Computed values

r²SCAN gives L10 ZnPd [P4/mmm, tetragonal] a ΔE_hull of 0.0 meV/atom, a cohesive energy per atom of 3.38 eV atom⁻¹, a Fermi-level density of states of 0.20 per eV per atom, a γ_band of 0.96 mJ/(mol K²) and a density of 10.25 g/cm3.
r²SCAN gives NiDyB4 [I4/mmm, tetragonal] a ΔE_hull of 0.0 meV/atom, a Fermi-level density of states of 0.28 per eV per atom, a γ_band of 3.96 mJ/(mol K²) and a density of 7.35 g/cm3.
r²SCAN gives Rh2LaAsP [P4/nmm, tetragonal] a ΔE_hull of 66 meV/atom, a cohesive energy per atom of 5.39 eV atom⁻¹, a Fermi-level density of states of 0.48 per eV per atom, a γ_band of 5.65 mJ/(mol K²) and a density of 8.40 g/cm3.
r²SCAN predicts that IrTl2K2O6 [C2/m, monoclinic] has a ΔE_hull of 0.0 meV/atom, a cohesive energy per atom of 3.87 eV atom⁻¹, a Fermi-level density of states of 0.25 per eV per atom, a γ_band of 6.5 mJ/(mol K²), a density of 7.22 g/cm3 and a DFT+SOC formation energy of -1.130 eV atom⁻¹.
r²SCAN predicts that CaCuAuP [P4/nmm] has a ΔE_hull of 71 meV/atom, a cohesive energy per atom of 3.89 eV atom⁻¹, a Fermi-level density of states of 0.35 per eV per atom, a γ_band of 3.28 mJ/(mol K²), a density of 7.34 g/cm3 and a DFT+SOC formation energy of -0.696 eV atom⁻¹.
r²SCAN gives PdRhNi2Ge2 [P4mm, tetragonal] a ΔE_hull of 0.0 meV/atom, a cohesive energy per atom of 4.87 eV atom⁻¹, a Fermi-level density of states of 0.36 per eV per atom, a γ_band of 5.16 mJ/(mol K²) and a density of 9.92 g/cm3.
r²SCAN predicts that ScHf2N2 [Immm] has a ΔE_hull of 128 meV/atom, a cohesive energy per atom of 6.86 eV atom⁻¹, a Fermi-level density of states of 0.46 per eV per atom, a γ_band of 5.40 mJ/(mol K²), a density of 10.17 g/cm3 and a DFT+SOC formation energy of -1.590 eV atom⁻¹.
r²SCAN predicts that B2 AuYb has a ΔE_hull of 22 meV/atom, a cohesive energy per atom of 3.65 eV atom⁻¹, a Fermi-level density of states of 0.98 per eV per atom, a γ_band of 4.64 mJ/(mol K²), a density of 13.6 g/cm3 and a DFT+SOC formation energy of -0.958 eV atom⁻¹.
r²SCAN gives SnRhTb [P-62m, hexagonal] (remark: 4f levels left out) a ΔE_hull of 0.0 meV/atom, a Fermi-level density of states of 0.67 per eV per atom, a γ_band of 4.74 mJ/(mol K²), a density of 10.04 g/cm3 and a DFT+SOC formation energy of -0.968 eV atom⁻¹.
r²SCAN predicts that AlZn7La2 [P-4m2, tetragonal] has a ΔE_hull of 5 meV/atom, a cohesive energy per atom of 2.58 eV atom⁻¹, a Fermi-level density of states of 0.56 per eV per atom, a γ_band of 13.2 mJ/(mol K²) and a density of 6.50 g/cm3.
r²SCAN predicts that Ni4SmSi [Cmmm, orthorhombic] has a ΔE_hull of 0.0 meV/atom, a Fermi-level density of states of 0.62 per eV per atom, a γ_band of 8.70 mJ/(mol K²) and a density of 8.42 g/cm3.
r²SCAN gives MgK4F5 [I4/m, tetragonal] a ΔE_hull of 51 meV/atom, a cohesive energy per atom of 3.86 eV atom⁻¹, a Fermi-level density of states of 0.11 per eV per atom, a γ_band of 2.6 mJ/(mol K²) and a density of 2.32 g/cm3.